Task: estimate the r2SCAN meta-GGA result for Ag₃SbS₄ (Pmn2₁) (temperature: 300, carriers: electrons, doping: 19).
Answer: ratio of the maximum n-type power factor along the best axis to the worst-axis power factor at the same carrier concentration (AMSET, 300 K) 1.0, maximum figure of merit zT under electron doping at 300 K using an assumed lattice thermal conductivity 0.16, deformation potential Ξ of the conduction band 3.6 eV, ε∞ (AMSET input) 8.0, total (electronic + ionic) dielectric constant passed to AMSET 10.5 and effective PO phonon energy ħω_PO 23 meV